First-principles data

formula	space group	functional	result
SrCaN2	C2/m, monoclinic	r2SCAN and HSE06	static dielectric constant 11.8
delafossite SmCuO2	-	r2SCAN	field gradient Vzz (Cu) -9.18 ×10²¹ V/m²; field gradient's asymmetry (Cu) 0.00; quadrupole coupling size (Cu) 48.8 MHz; highest NQR line (Cu) 24.4 MHz; field gradient Vzz (O) 4.82 ×10²¹ V/m²; field gradient's asymmetry (O) 0.00
Pa2NiSi3	Pmm2	r2SCAN	volume 18.1 Å³/atom
SrY5Mg6	Immm, orthorhombic	r2SCAN	elastic constant (C11) 84.6 GPa; elastic constant (C12) 31.6 GPa; elastic constant (C13) 2.1 GPa; elastic constant (C22) 53.9 GPa; elastic constant (C23) 33.5 GPa; elastic constant (C33) 80.5 GPa